Simulation summary

Task: estimate the MACE-MPA-0 (machine-learned potential) result for TaZr3Ga2 (Fmm2, #42).
Answer: unit cell volume 463.4 Å³ and number of formula units Z 4

Q: What does DFT (r2SCAN) give for TaInSe2 (P-6m2, #187)?
A: The volume of the conventional unit cell (4 atoms) is 95.73 Å³.

Task: estimate the MACE-MPA-0 (machine-learned potential) result for Rb3NbO8 (I-42m, #121).
Answer: volume of the conventional unit cell (24 atoms) 425.4 Å³

Task: estimate the hybrid DFT (HSE06) result for Cs3Ag3As2 (R-3m, #166).
Answer: cell volume V (hexagonal axes, 24 atoms) 817.2 Å³ and volume per atom 34.05 Å³

Task: estimate the r2SCAN+rVV10 result for Rb4AgSnBi2 (Pma2, #28).
Answer: conventional cell volume (Z = 2) 645.9 Å³

Q: What does DFT-PBEsol give for WSn2 (Fddd, #70)?
A: The cell volume V (Z = 16) is 983.9 Å³ and the volume per atom is 20.50 Å³.

Q: What does SevenNet-l3i5 (machine-learned potential) give for ZrTi3Se8 (C222, #21)?
A: The unit cell volume is 558.3 Å³, the number of atoms in the cell is 24 and the volume per atom is 23.26 Å³.

Q: What does DFT (r2SCAN) give for hexagonal Mn5Si3 (P63/mcm)?
A: The unit cell volume (16 atoms) is 202.4 Å³.

Q: What does rev-vdW-DF2 give for Mo6IrRh (Pm-3, #200)?
A: The unit-cell volume (8 atoms) is 122.5 Å³ and the volume per atom is 15.32 Å³.

Task: estimate the DFT (r2SCAN) result for Si5GeN8 (Cc, #9).
Answer: cell volume V 600.8 Å³ and number of atoms in the cell 56

Q: What does DFT-PBE give for Pb2SnO4 (I4/mmm, #139)?
A: The cell volume V is 220.0 Å³ and the number of atoms in the cell is 14.

Task: estimate the PBEsol+D3 result for Cu2HgSiSe4 (I-42m, #121).
Answer: unit-cell volume 354.2 Å³, number of atoms in the cell 16 and volume per atom 22.13 Å³

Q: What does MACE-MPA-0 (machine-learned potential) give for LiBaAlSb2 (I-4m2)?
A: The volume of the unit cell is 284.6 Å³, the number of atoms in the cell is 10 and the volume per atom is 28.46 Å³.

Task: estimate the GFN1-xTB (tight binding) result for NbMoS4 (P-6m2).
Answer: conventional cell volume 102.3 Å³, number of atoms in the cell 6 and volume per atom 17.04 Å³

Task: estimate the BEEF-vdW result for Pt3AgSn4 (P6_3/mmc, #194).
Answer: volume of the unit cell (16 atoms) 354.9 Å³

Task: estimate the r2SCAN+D4 result for SbAsBr5F3 (P1, #1).
Answer: volume of the unit cell 286.3 Å³, number of formula units Z 1 and volume per atom 28.63 Å³

Q: What does r2SCAN+rVV10 give for Gd2TeI2 (R-3m, #166)?
A: The cell volume V (hexagonal axes, Z = 3) is 521.6 Å³.

Task: estimate the optPBE-vdW result for Ba2CuZn (R3m, #160).
Answer: volume of the unit cell (hexagonal axes, Z = 3) 451.3 Å³

Q: What does DFT (r2SCAN) give for NaTl2ScF6 (Fm-3m)?
A: The unit cell volume is 628.8 Å³ and the number of formula units Z is 4.

Task: estimate the TM result for α-Sn (Fd-3m).
Answer: unit-cell volume (8 atoms) 274.8 Å³

Task: estimate the DFT (r2SCAN) result for NaLi3Cu4S4 (C2/m, #12).
Answer: cell volume V (24 atoms) 372.5 Å³ and volume per atom 15.52 Å³

Task: estimate the DFT (r2SCAN) result for NiSe (P4_2/mnm, #136).
Answer: conventional cell volume (8 atoms) 150.0 Å³

Q: What does MACE-MPA-0 (machine-learned potential) give for BaAl2Se4 (Ama2)?
A: The unit cell volume is 858.5 Å³ and the number of atoms in the cell is 28.

Task: estimate the rev-vdW-DF2 result for Ti3Nb2VN6 (Amm2, #38).
Answer: unit cell volume (Z = 2) 233.5 Å³

Q: What does DFT (r2SCAN) give for CrB-type MnB?
A: The unit-cell volume is 66.72 Å³, the number of formula units Z is 4 and the volume per atom is 8.340 Å³.

Task: estimate the PET-OMat-S (machine-learned potential) result for Y3Mg4Al2 (C2/m).
Answer: unit-cell volume (Z = 2) 438.7 Å³

Q: What does DFT (r2SCAN) give for Ca3Ni4In4 (I-43m, #217)?
A: The unit cell volume is 463.4 Å³ and the number of atoms in the cell is 22.

Task: estimate the r2SCAN+rVV10 result for BeInAsTe (R3m, #160).
Answer: cell volume V (hexagonal axes) 1224 Å³ and number of atoms in the cell 48

Q: What does DFT (r2SCAN) give for KI (P6_3/mmc, #194)?
A: The unit cell volume (Z = 2) is 178.9 Å³.

Q: What does DFT-PBEsol give for MgCd5S6 (C222, #21)?
A: The unit cell volume (24 atoms) is 585.6 Å³.

Task: estimate the r2SCAN+rVV10 result for CaPtN (P-6m2).
Answer: conventional cell volume 58.53 Å³, number of atoms in the cell 3 and volume per atom 19.51 Å³

Task: estimate the MACE-MPA-0 (machine-learned potential) result for L10 NiFe.
Answer: unit cell volume 22.77 Å³ and number of atoms in the cell 2